Simulation summary

nickel selenide NiSe (space group F-43m, no. 216) | PBEsol | unit-cell volume: 144.8 Å³ | number of atoms in the cell: 8 | volume per atom: 18.10 Å³
lithium titanium nitride Li₂TiN₂ (space group P-3m1, no. 164) | PBEsol | unit-cell volume (Z = 1): 43.39 Å³ | volume per atom: 8.679 Å³
calcium manganese oxide Ca₃MnO₄ (space group C2/m, no. 12) | r2SCAN+U | unit-cell volume (Z = 2): 208.5 Å³
Al₂SiO (space group I-42d, no. 122) | r2SCAN | unit-cell volume (Z = 4): 247.7 Å³ | volume per atom: 15.48 Å³
rubidium ruthenium oxide Rb₄RuO₄ (space group C2/m, no. 12) | r2SCAN | unit-cell volume (Z = 2): 382.3 Å³
K₃Bi₂(PO₄)₃ (space group C2/c, no. 15) | r2SCAN | unit-cell volume (Z = 4): 1138 Å³ | volume per atom: 14.23 Å³
Fe6IrSi (space group P4/mmm) | r2SCAN | unit-cell volume (Z = 1): 96.80 Å³
Fe₅Sn intermetallic (space group P-3m1, no. 164) | SOGGA11 | unit-cell volume: 82.72 Å³ | number of atoms in the cell: 6
KEuHfMoO₆ (space group F-43m, no. 216) | PBEsol | unit-cell volume: 513.8 Å³ | number of atoms in the cell: 40
WAs2O7 (space group C2) | r2SCAN+U | unit-cell volume (Z = 4): 567.6 Å³
Si₅C (space group P3m1, no. 156) | r2SCAN | unit-cell volume (6 atoms): 100.6 Å³
Ba2ZrTaO6 (space group P4/mmm) | SevenNet-0 (machine-learned potential) | unit-cell volume: 148.0 Å³ | number of atoms in the cell: 10 | volume per atom: 14.80 Å³